Computed values

According to r2SCAN, Fe4Ni7Pt in P-1 has a saturation magnetic polarisation J$_s$ of 1.47 T and a spin polarization at the Fermi level of -62 %.
According to r2SCAN, ordered Cu$_2$Te$_{0.5}$Se$_{2.5}$ in Pmmn has a NN Cu–Se separation of 2.33 Å, a first-neighbor distance r(Se–Se) of 2.38 Å and a NN Cu–Te separation of 2.52 Å.
At the r2SCAN+rVV10 level, ZrW$_2$S$_5$Se in Cm (remark: without LO-TO splitting) shows a highest-frequency Γ mode without LO–TO splitting of 429 cm-1.
At the r2SCAN level, Rh$_2$AuSn$_4$ in R$\bar{3}$m shows a CIELAB lightness L* of 77, a CIELAB a* of 2, a CIELAB yellow-blue coordinate b* of -3 and a chroma C* of 4.
At the r2SCAN level, Lu$_3$Pt in Pnma shows a mean atomic volume of 25.3 Å^3/atom.
According to r2SCAN+rVV10, Na3AcBi2Se6 in C2/m has an energy above the convex hull of 1 meV/atom, a cohesive energy (E$_{coh}$) of 3.62 eV/atom, a volumetric mass density of 5.96 g/cm3 and a ΔE$_f$ with SOC of -1.185 eV/atom.
At the r2SCAN+rVV10 shifted to the HSE06 gap level, C$_6$H$_5$FN$_2$O$_2$ in P2$_1$/c shows a refractive index at 589 nm at 30° to the c axis of 1.52, a refractive index n$_b$ at 589 nm of 2.03 and a principal refractive index at 589 nm (35° from a) of 2.04.
At the HSE06 level, La$_2$CoHfO$_6$ in P2$_1$/c shows a magnitude of the largest Co magnetic moment within atomic spheres of 2.65 μ_B.